Simulation summary

Q: What does v2-sregTM give for BiCo3O8 [R-3m, rhombohedral] (at 20 GPa)?
A: The density of states within about 0.4 eV of the Fermi energy is 0.576 states/eV per atom, the spin polarization near the Fermi level is -73.21 % and the highest spin magnetic moment among all atomic sites is 0.482 μB.

Q: What does r2SCAN shifted to the HSE06 gap give for RuPS [P21, monoclinic]?
A: The theoretical absorption onset energy minus bandgap is 0.38 eV, the direct absorption onset at α = 10 μm⁻¹ is 2.25 eV, the direct-transition absorption coefficient α(589 nm) is 0.00 per μm and the ideal solar cell efficiency for a 0.5 μm thick absorber with direct absorption only is 15.2 %.

Task: estimate the PET-OMAD-S (machine-learned potential) result for Mg3STe2 [P-3m1, trigonal].
Answer: single-crystal elastic constant C44 38.23 GPa, Poisson's ratio from the Hill-averaged bulk and shear moduli 0.254, polycrystalline longitudinal sound velocity 4.771 km s⁻¹, polycrystalline shear wave velocity 2.738 km s⁻¹ and θ_D from elastic constants 319.3 K

Q: What does r2SCAN, from the Fermi surface give for Zr3V5Si [C2/m]?
A: The average plasma frequency ω_p is 1.98 eV.